compound	symmetry	case	functional	remark	result
AgBiSe2	P-3m1	-	r2SCAN shifted to the HSE06 gap with spin–orbit coupling	-	n_⊥c (λ = 589 nm) 3.59; c-axis refractive index at 589 nm 4.60
PdFe	Pmma, #51	-	r²SCAN	-	L* value 81; colour parameter a* -1; b* 3; C* 4
Mn2GeWO6	P1	-	r2SCAN+U	-	largest site-resolved magnetic moment 4.17 Bohr magnetons; saturation magnetization 0.00 T; E(lowest non-FM order) − E(FM) -59 meV per magnetic atom
RuO4	C2/c, #15	biaxial ε_∥ = -2%, (100) plane	GW (G0W0 from r2SCAN)	-	theoretical electronic band gap 4.69 eV
Sn2Mg2P3As	C2, #5	Au atom occupying a Mg lattice site (AuMg), substitution level 1/12	r2SCAN+rVV10	-	theoretical widest DOS gap near the Fermi level E_F 1.131 eV; theoretical gap between the highest occupied and lowest unoccupied levels 0.000 eV
AlGaNi2Co2Ti2	P-4m2, #115	-	r²SCAN	-	shear modulus 104 GPa; elastic modulus 261 GPa; Poisson's ratio 0.25; density 7.09 g/cm³; bulk modulus under hydrostatic loading 177 GPa; A^U 0.59
CuSrSi2	Pnma, #62	-	r²SCAN	-	unscreened Drude plasma energy 3.13 eV; smallest principal Drude plasma energy ħω_p 2.10 eV; lowest-energy plasmon 14.36 eV; solar absorptance α_s (opaque) 53 %; T_lum (film thickness 10 nm) 31 %; width of the hyperbolic region 0.00 eV
Ga3ZnMg2	Cm, #8	-	r²SCAN	-	shear modulus 28.8 GPa; elastic modulus 74.9 GPa; Poisson's ratio 0.30; density 4.92 g/cm³; bulk modulus under hydrostatic loading 61.3 GPa; A^U 1.4
C10H14N4O3	P-1, #2	under an applied pressure of 2 GPa	r2SCAN+D3(BJ)	doubtful	hole conductivity effective mass (directional harmonic mean) 6.886 mₑ
Zn5Cu5Ba2	Pmmm, #47	-	r²SCAN	-	density of states at the Fermi energy 0.47 per eV per atom
cubic CuI(100) on CdSnAs2(100), fit 2	-	-	r2SCAN+rVV10 with dielectric-dependent hybrid r2SCAN band edges	not checked against measurements	E_v(CuI) - E_v(CdSnAs2) -0.79 eV; E_c(CuI) - E_c(CdSnAs2) 1.96 eV
Nb3Pd4Si4	Immm	-	MS-PBEl	-	electronic density of states near the Fermi level (within about 0.4 eV) 0.563 states/eV per atom